Computed values

Within r2SCAN meta-GGA, B_Si at the NiSi(010)/Si(001) interface (1.69×10¹⁴ atoms/cm²) (remark: an idealized interface; this method failed its lab check) is found to have an energy at the Si site in bulk NiSi relative to the main interface site of 1.42 eV.
TaCuAg2Te4 (space group No. 111) was studied in r²SCAN + spin-orbit coupling, where its S<sub>undoped</sub>(600 K) with DOS scattering equals 892 uV/K and its S<sub>undoped</sub>(900 K) with DOS scattering equals 599 uV/K.
monoclinic C<sub>6</sub>H<sub>9</sub>ClN<sub>2</sub>O<sub>2</sub> (space group C2/c, no. 15) was studied in r²SCAN+rVV10, where its electron effective mass m<sub>e</sub>* along the b direction equals 2.0 mₑ and its electron effective mass along c equals 2.2 mₑ.
P-3m1 Ge2As2Te5(0001) on I4/mmm BaO2(110) was studied in r²SCAN+rVV10, where its work of separation W<sub>sep</sub> equals 0.370 J/m2, its shortest interatomic distance across the interface equals 3.49 angstrom and its interface dipole (ID) equals 0.897 eV.
Ca5V3O13 (space group P-6) was studied in r²SCAN+rVV10, where its stabilisation energy of the self-trapped hole relative to the delocalised hole equals 1.24 eV and its depth of the in-gap state of the self-trapped hole equals 2.32 eV.
C5H11NO5 (space group Cc) was studied in r²SCAN+rVV10 shifted to the HSE06 gap, where its refractive index in the long-wavelength limit equals 1.57, its electronic dielectric constant equals 2.47, its n(589 nm) equals 1.58, its birefringence in the long-wavelength limit equals 0.030, its birefringence value (Δn) at λ = 589 nm equals 0.031 and its reciprocal dispersive power equals 68.
tetragonal K<sub>2</sub>MgSnTe<sub>4</sub> (potassium magnesium tin telluride) (space group I-42m, no. 121) (at T = 300 K) was studied in r²SCAN+rVV10, where its κ<sub>ph</sub> ∥ a equals 0.90 W/(m·K), its κ<sub>L</sub> along b equals 0.90 W/(m·K) and its phonon thermal conductivity parallel to c equals 2.0 W/(m·K).
An arsenic atom occupying a germanium lattice site neighboring a silicon atom occupying a germanium lattice site in rutile GeO<sub>2</sub> was studied in HSE06 hybrid DFT, where its pairing energy for p-type limit, E<sub>F</sub> = E<sub>v</sub> (positive means attraction) equals 0.02 eV, its pairing energy for E<sub>F</sub> = E<sub>v</sub> + E<sub>g</sub>/2 (positive means attraction) equals 0.02 eV, its pairing energy for n-type limit, E<sub>F</sub> = E<sub>c</sub> (positive means attraction) equals 0.22 eV and its pairing energy for neutral pair from neutral constituents (positive means attraction) equals 0.02 eV.